DFT results

AgCuIn2Se4 [I-42m, tetragonal], holes; r2SCAN with spin–orbit coupling (remark: The undoped crystal's own electrons and holes change the coefficient by 10 μV/K or more up to 10¹⁹ per cm³ at 300 K, up to 10²⁰ at 600 K and up to 10²⁰ at 900 K, and the second set's often at heavier doping and lower temperature too. Those values, of which some even have their sign reversed, hang on the gap, and on giving electrons and holes the same relaxation time. r2SCAN usually makes a gap too narrow. HSE06 gives these bands a gap of 0.59 eV); Seebeck coefficient at 600 K and a carrier concentration of 1e+18 cm⁻³: -54 μV K⁻¹; Seebeck coefficient at 600 K and a carrier concentration of 1e+19 cm⁻³: 38 μV K⁻¹; Seebeck coefficient at 600 K and a carrier concentration of 1e+20 cm⁻³: 235 μV K⁻¹; Seebeck coefficient at 600 K and a carrier concentration of 1e+21 cm⁻³: 115 μV K⁻¹
BaMoO4 [P2_1/m, monoclinic], electrons; HSE06 with spin–orbit coupling (remark: The electrons are so heavy that they may hop rather than move in bands, which the calculation assumes); Seebeck coefficient at 600 K and a carrier concentration of 1e+18 cm⁻³: -848 μV K⁻¹; Seebeck coefficient at 600 K and a carrier concentration of 1e+19 cm⁻³: -649 μV K⁻¹; Seebeck coefficient at 600 K and a carrier concentration of 1e+20 cm⁻³: -451 μV K⁻¹; Seebeck coefficient at 600 K and a carrier concentration of 1e+21 cm⁻³: -253 μV K⁻¹
As3GeInZn [Cm, monoclinic], electrons; HSE06 with spin–orbit coupling; Seebeck coefficient at 600 K and a carrier concentration of 1e+18 cm⁻³: -257 μV K⁻¹; Seebeck coefficient at 600 K and a carrier concentration of 1e+19 cm⁻³: -189 μV K⁻¹; Seebeck coefficient at 600 K and a carrier concentration of 1e+20 cm⁻³: -108 μV K⁻¹
CaCuS3Y [Cmcm, orthorhombic], electrons; HSE06 with spin–orbit coupling; Seebeck coefficient at 600 K and a carrier concentration of 1e+18 cm⁻³: -547 μV K⁻¹; Seebeck coefficient at 600 K and a carrier concentration of 1e+19 cm⁻³: -350 μV K⁻¹; Seebeck coefficient at 600 K and a carrier concentration of 1e+20 cm⁻³: -165 μV K⁻¹; Seebeck coefficient at 600 K and a carrier concentration of 1e+21 cm⁻³: -47 μV K⁻¹
Cu2GaO4Sc [P-3m1, trigonal], holes; r2SCAN with spin–orbit coupling (remark: The undoped crystal's own electrons and holes change the coefficient by 10 μV/K or more up to 10¹⁸ per cm³ at 900 K, and the second set's often at heavier doping and lower temperature too. Those values hang on the gap, and on giving electrons and holes the same relaxation time. r2SCAN usually makes a gap too narrow. HSE06 gives these bands a gap of 2.50 eV); Seebeck coefficient at 600 K and a carrier concentration of 1e+18 cm⁻³: 860 μV K⁻¹; Seebeck coefficient at 600 K and a carrier concentration of 1e+19 cm⁻³: 662 μV K⁻¹; Seebeck coefficient at 600 K and a carrier concentration of 1e+20 cm⁻³: 463 μV K⁻¹; Seebeck coefficient at 600 K and a carrier concentration of 1e+21 cm⁻³: 264 μV K⁻¹
AsCa3P [P2_1/c, monoclinic], electrons; r2SCAN with spin–orbit coupling (remark: The undoped crystal's own electrons and holes change the coefficient by 10 μV/K or more up to 10¹⁸ per cm³ at 900 K, and the second set's often at heavier doping and lower temperature too. Those values hang on the gap, and on giving electrons and holes the same relaxation time. r2SCAN usually makes a gap too narrow. HSE06 gives these bands a gap of 1.48 eV); Seebeck coefficient at 600 K and a carrier concentration of 1e+18 cm⁻³: -695 μV K⁻¹; Seebeck coefficient at 600 K and a carrier concentration of 1e+19 cm⁻³: -497 μV K⁻¹; Seebeck coefficient at 600 K and a carrier concentration of 1e+20 cm⁻³: -307 μV K⁻¹; Seebeck coefficient at 600 K and a carrier concentration of 1e+21 cm⁻³: -132 μV K⁻¹
ordered Sc2Te2.5S0.5 [C2/m, monoclinic], electrons; r2SCAN with spin–orbit coupling (remark: The undoped crystal's own electrons and holes change the coefficient by 10 μV/K or more up to 10²⁰ per cm³ at 300 K, up to 10²¹ at 600 K and up to 10²¹ at 900 K, and the second set's often at heavier doping and lower temperature too. Those values, of which some even have their sign reversed, hang on the overlap, and on giving electrons and holes the same relaxation time. r2SCAN can close a real gap); Seebeck coefficient at 600 K and a carrier concentration of 1e+21 cm⁻³: -33 μV K⁻¹
ordered GeTe0.5Se0.5 [R-3m, rhombohedral], holes; HSE06 with spin–orbit coupling; Seebeck coefficient at 600 K and a carrier concentration of 1e+18 cm⁻³: 361 μV K⁻¹; Seebeck coefficient at 600 K and a carrier concentration of 1e+19 cm⁻³: 206 μV K⁻¹; Seebeck coefficient at 600 K and a carrier concentration of 1e+20 cm⁻³: 139 μV K⁻¹; Seebeck coefficient at 600 K and a carrier concentration of 1e+21 cm⁻³: 76 μV K⁻¹
As4In2SnZn [I-42m, tetragonal], electrons; r2SCAN with spin–orbit coupling (remark: The undoped crystal's own electrons and holes change the coefficient by 10 μV/K or more up to 10¹⁸ per cm³ at 600 K and up to 10¹⁸ at 900 K, and the second set's often at heavier doping and lower temperature too. Those values hang on the gap, and on giving electrons and holes the same relaxation time. r2SCAN usually makes a gap too narrow. HSE06 gives these bands a gap of 0.49 eV); Seebeck coefficient at 600 K and a carrier concentration of 1e+18 cm⁻³: -123 μV K⁻¹; Seebeck coefficient at 600 K and a carrier concentration of 1e+19 cm⁻³: -67 μV K⁻¹
O7Ti2Zn3 [Cmc2_1, orthorhombic], holes; r2SCAN with spin–orbit coupling; Seebeck coefficient at 600 K and a carrier concentration of 1e+18 cm⁻³: 834 μV K⁻¹; Seebeck coefficient at 600 K and a carrier concentration of 1e+19 cm⁻³: 636 μV K⁻¹; Seebeck coefficient at 600 K and a carrier concentration of 1e+20 cm⁻³: 439 μV K⁻¹; Seebeck coefficient at 600 K and a carrier concentration of 1e+21 cm⁻³: 252 μV K⁻¹
Ga13Nb5 [Cmmm, orthorhombic], holes; HSE06 with spin–orbit coupling; Seebeck coefficient at 600 K and a carrier concentration of 1e+18 cm⁻³: 18 μV K⁻¹; Seebeck coefficient at 600 K and a carrier concentration of 1e+19 cm⁻³: 18 μV K⁻¹; Seebeck coefficient at 600 K and a carrier concentration of 1e+20 cm⁻³: 18 μV K⁻¹; Seebeck coefficient at 600 K and a carrier concentration of 1e+21 cm⁻³: 18 μV K⁻¹
Ca4O9V2 [P-3c1, trigonal], electrons; HSE06 with spin–orbit coupling (remark: The electrons are so heavy that they may hop rather than move in bands, which the calculation assumes); Seebeck coefficient at 600 K and a carrier concentration of 1e+18 cm⁻³: -829 μV K⁻¹; Seebeck coefficient at 600 K and a carrier concentration of 1e+19 cm⁻³: -631 μV K⁻¹; Seebeck coefficient at 600 K and a carrier concentration of 1e+20 cm⁻³: -432 μV K⁻¹; Seebeck coefficient at 600 K and a carrier concentration of 1e+21 cm⁻³: -232 μV K⁻¹
BaF5Y [C2/c, monoclinic], holes; HSE06 with spin–orbit coupling (remark: The holes are so heavy that they may hop rather than move in bands, which the calculation assumes); Seebeck coefficient at 600 K and a carrier concentration of 1e+18 cm⁻³: 817 μV K⁻¹; Seebeck coefficient at 600 K and a carrier concentration of 1e+19 cm⁻³: 618 μV K⁻¹; Seebeck coefficient at 600 K and a carrier concentration of 1e+20 cm⁻³: 421 μV K⁻¹; Seebeck coefficient at 600 K and a carrier concentration of 1e+21 cm⁻³: 231 μV K⁻¹
BeCdS2 [P-4m2, tetragonal], holes; HSE06 with spin–orbit coupling; Seebeck coefficient at 600 K and a carrier concentration of 1e+18 cm⁻³: 641 μV K⁻¹; Seebeck coefficient at 600 K and a carrier concentration of 1e+19 cm⁻³: 444 μV K⁻¹; Seebeck coefficient at 600 K and a carrier concentration of 1e+20 cm⁻³: 252 μV K⁻¹; Seebeck coefficient at 600 K and a carrier concentration of 1e+21 cm⁻³: 99 μV K⁻¹
AgAlSe2 [P-4m2], electrons; HSE06 with spin–orbit coupling; Seebeck coefficient at 600 K and a carrier concentration of 1e+18 cm⁻³: -358 μV K⁻¹; Seebeck coefficient at 600 K and a carrier concentration of 1e+19 cm⁻³: -174 μV K⁻¹; Seebeck coefficient at 600 K and a carrier concentration of 1e+20 cm⁻³: -54 μV K⁻¹
O6ThTi2 [C2/c, monoclinic], holes; r2SCAN with spin–orbit coupling; Seebeck coefficient at 600 K and a carrier concentration of 1e+18 cm⁻³: 811 μV K⁻¹; Seebeck coefficient at 600 K and a carrier concentration of 1e+19 cm⁻³: 612 μV K⁻¹; Seebeck coefficient at 600 K and a carrier concentration of 1e+20 cm⁻³: 414 μV K⁻¹; Seebeck coefficient at 600 K and a carrier concentration of 1e+21 cm⁻³: 217 μV K⁻¹
As2Mg2Sr [P-3m1, trigonal], holes; HSE06 with spin–orbit coupling; Seebeck coefficient at 600 K and a carrier concentration of 1e+18 cm⁻³: 576 μV K⁻¹; Seebeck coefficient at 600 K and a carrier concentration of 1e+19 cm⁻³: 380 μV K⁻¹; Seebeck coefficient at 600 K and a carrier concentration of 1e+20 cm⁻³: 196 μV K⁻¹; Seebeck coefficient at 600 K and a carrier concentration of 1e+21 cm⁻³: 79 μV K⁻¹
HgMg2Te3 [Cc, monoclinic], holes; HSE06 with spin–orbit coupling; Seebeck coefficient at 600 K and a carrier concentration of 1e+18 cm⁻³: 604 μV K⁻¹; Seebeck coefficient at 600 K and a carrier concentration of 1e+19 cm⁻³: 407 μV K⁻¹; Seebeck coefficient at 600 K and a carrier concentration of 1e+20 cm⁻³: 218 μV K⁻¹; Seebeck coefficient at 600 K and a carrier concentration of 1e+21 cm⁻³: 74 μV K⁻¹
wurtzite GaSb, holes; HSE06 with spin–orbit coupling; Seebeck coefficient at 600 K and a carrier concentration of 1e+18 cm⁻³: 416 μV K⁻¹; Seebeck coefficient at 600 K and a carrier concentration of 1e+19 cm⁻³: 249 μV K⁻¹; Seebeck coefficient at 600 K and a carrier concentration of 1e+20 cm⁻³: 119 μV K⁻¹
alpha-F4OU, electrons; HSE06 with spin–orbit coupling (remark: The electrons are so heavy that they may hop rather than move in bands, which the calculation assumes); Seebeck coefficient at 600 K and a carrier concentration of 1e+18 cm⁻³: -854 μV K⁻¹; Seebeck coefficient at 600 K and a carrier concentration of 1e+19 cm⁻³: -655 μV K⁻¹; Seebeck coefficient at 600 K and a carrier concentration of 1e+20 cm⁻³: -457 μV K⁻¹; Seebeck coefficient at 600 K and a carrier concentration of 1e+21 cm⁻³: -259 μV K⁻¹
ordered ZnTe0.5S0.5 [Cm, monoclinic], electrons; HSE06 with spin–orbit coupling; Seebeck coefficient at 600 K and a carrier concentration of 1e+18 cm⁻³: -355 μV K⁻¹; Seebeck coefficient at 600 K and a carrier concentration of 1e+19 cm⁻³: -171 μV K⁻¹; Seebeck coefficient at 600 K and a carrier concentration of 1e+20 cm⁻³: -60 μV K⁻¹
Al2Cu2Se3Te [C2, monoclinic], holes; r2SCAN with spin–orbit coupling; Seebeck coefficient at 600 K and a carrier concentration of 1e+18 cm⁻³: 647 μV K⁻¹; Seebeck coefficient at 600 K and a carrier concentration of 1e+19 cm⁻³: 451 μV K⁻¹; Seebeck coefficient at 600 K and a carrier concentration of 1e+20 cm⁻³: 271 μV K⁻¹; Seebeck coefficient at 600 K and a carrier concentration of 1e+21 cm⁻³: 140 μV K⁻¹
Pb6S5 [C2/m, monoclinic], electrons; r2SCAN with spin–orbit coupling (remark: The undoped crystal's own electrons and holes change the coefficient by 10 μV/K or more up to 10²¹ per cm³ at 300 K, up to 10²¹ at 600 K and up to 10²¹ at 900 K, and the second set's often at heavier doping and lower temperature too. Those values hang on the overlap, and on giving electrons and holes the same relaxation time. r2SCAN can close a real gap. HSE06 gives these bands no gap); Seebeck coefficient at 600 K and a carrier concentration of 1e+18 cm⁻³: -14 μV K⁻¹; Seebeck coefficient at 600 K and a carrier concentration of 1e+19 cm⁻³: -15 μV K⁻¹; Seebeck coefficient at 600 K and a carrier concentration of 1e+20 cm⁻³: -28 μV K⁻¹; Seebeck coefficient at 600 K and a carrier concentration of 1e+21 cm⁻³: -58 μV K⁻¹
Ga2GeO4 [Ama2, orthorhombic], holes; HSE06 with spin–orbit coupling; Seebeck coefficient at 600 K and a carrier concentration of 1e+18 cm⁻³: 772 μV K⁻¹; Seebeck coefficient at 600 K and a carrier concentration of 1e+19 cm⁻³: 573 μV K⁻¹; Seebeck coefficient at 600 K and a carrier concentration of 1e+20 cm⁻³: 375 μV K⁻¹; Seebeck coefficient at 600 K and a carrier concentration of 1e+21 cm⁻³: 180 μV K⁻¹
OSSb2Se [C2/m, monoclinic], holes; r2SCAN with spin–orbit coupling (remark: The undoped crystal's own electrons and holes change the coefficient by 10 μV/K or more up to 10¹⁸ per cm³ at 900 K, and the second set's often at heavier doping and lower temperature too. Those values hang on the gap, and on giving electrons and holes the same relaxation time. r2SCAN usually makes a gap too narrow. HSE06 gives these bands a gap of 1.57 eV); Seebeck coefficient at 600 K and a carrier concentration of 1e+18 cm⁻³: 692 μV K⁻¹; Seebeck coefficient at 600 K and a carrier concentration of 1e+19 cm⁻³: 494 μV K⁻¹; Seebeck coefficient at 600 K and a carrier concentration of 1e+20 cm⁻³: 298 μV K⁻¹; Seebeck coefficient at 600 K and a carrier concentration of 1e+21 cm⁻³: 118 μV K⁻¹
B2S4Sr [P2_1/c, monoclinic], electrons; HSE06 with spin–orbit coupling; Seebeck coefficient at 600 K and a carrier concentration of 1e+18 cm⁻³: -703 μV K⁻¹; Seebeck coefficient at 600 K and a carrier concentration of 1e+19 cm⁻³: -505 μV K⁻¹; Seebeck coefficient at 600 K and a carrier concentration of 1e+20 cm⁻³: -308 μV K⁻¹; Seebeck coefficient at 600 K and a carrier concentration of 1e+21 cm⁻³: -125 μV K⁻¹
Ag2InBS4 [I-4], electrons; r2SCAN with spin–orbit coupling; Seebeck coefficient at 600 K and a carrier concentration of 1e+18 cm⁻³: -383 μV K⁻¹; Seebeck coefficient at 600 K and a carrier concentration of 1e+19 cm⁻³: -196 μV K⁻¹; Seebeck coefficient at 600 K and a carrier concentration of 1e+20 cm⁻³: -64 μV K⁻¹
As2S4Sn3Te2 [R-3m, rhombohedral], holes; r2SCAN with spin–orbit coupling (remark: The undoped crystal's own electrons and holes change the coefficient by 10 μV/K or more up to 10¹⁸ per cm³ at 300 K, up to 10¹⁹ at 600 K and up to 10²⁰ at 900 K, and the second set's often at heavier doping and lower temperature too. Those values hang on the gap, and on giving electrons and holes the same relaxation time. r2SCAN usually makes a gap too narrow. HSE06 gives these bands a gap of 0.18 eV); Seebeck coefficient at 600 K and a carrier concentration of 1e+18 cm⁻³: 108 μV K⁻¹; Seebeck coefficient at 600 K and a carrier concentration of 1e+19 cm⁻³: 180 μV K⁻¹; Seebeck coefficient at 600 K and a carrier concentration of 1e+20 cm⁻³: 199 μV K⁻¹
Au3ScO6 [P-1], holes; HSE06 with spin–orbit coupling; Seebeck coefficient at 600 K and a carrier concentration of 1e+18 cm⁻³: 707 μV K⁻¹; Seebeck coefficient at 600 K and a carrier concentration of 1e+19 cm⁻³: 509 μV K⁻¹; Seebeck coefficient at 600 K and a carrier concentration of 1e+20 cm⁻³: 316 μV K⁻¹; Seebeck coefficient at 600 K and a carrier concentration of 1e+21 cm⁻³: 156 μV K⁻¹
AlPS4 [I222], electrons; r2SCAN with spin–orbit coupling; Seebeck coefficient at 600 K and a carrier concentration of 1e+18 cm⁻³: -606 μV K⁻¹; Seebeck coefficient at 600 K and a carrier concentration of 1e+19 cm⁻³: -408 μV K⁻¹; Seebeck coefficient at 600 K and a carrier concentration of 1e+20 cm⁻³: -217 μV K⁻¹; Seebeck coefficient at 600 K and a carrier concentration of 1e+21 cm⁻³: -77 μV K⁻¹
Al2SiTe [I-42d, tetragonal], holes; HSE06 with spin–orbit coupling; Seebeck coefficient at 600 K and a carrier concentration of 1e+18 cm⁻³: 590 μV K⁻¹; Seebeck coefficient at 600 K and a carrier concentration of 1e+19 cm⁻³: 395 μV K⁻¹; Seebeck coefficient at 600 K and a carrier concentration of 1e+20 cm⁻³: 220 μV K⁻¹; Seebeck coefficient at 600 K and a carrier concentration of 1e+21 cm⁻³: 90 μV K⁻¹
B4H20K2MgN4 [I4_1/a, tetragonal], holes; HSE06 with spin–orbit coupling (remark: The holes are so heavy that they may hop rather than move in bands, which the calculation assumes); Seebeck coefficient at 600 K and a carrier concentration of 1e+18 cm⁻³: 787 μV K⁻¹; Seebeck coefficient at 600 K and a carrier concentration of 1e+19 cm⁻³: 588 μV K⁻¹; Seebeck coefficient at 600 K and a carrier concentration of 1e+20 cm⁻³: 390 μV K⁻¹; Seebeck coefficient at 600 K and a carrier concentration of 1e+21 cm⁻³: 188 μV K⁻¹